Compound & Space group & Method & Calculated E$_{onset}$ − E$_{g}$ [eV] & Direct-transition absorption onset at α = 10 × 10⁴ cm⁻¹ [eV] & Optical absorption coefficient for vertical transitions at a wavelength of 589 nm [per μm] & Ideal solar cell efficiency for a 0.5 μm thick absorber with direct absorption only [%] \\
\hline
monoclinic C$_{12}$H$_{8}$O$_{2}$N$_{4}$ & C2/m & r²SCAN+rVV10 shifted to the HSE06 gap & 0.37 & 2.73 & 0.00 & 11.2 \\
rhombohedral Sr$_{3}$Rh$_{2}$O$_{6}$ & R$\bar{3}$c & r²SCAN shifted to the HSE06 gap & 0.16 & 3.07 & 0.00 & 8.8 \\